Calculated properties

tetragonal CaNiAlSi2 [I-4m2]
functional: MACE-MPA-0 (machine-learned potential)
enthalpy of formation: -0.53 eV atom⁻¹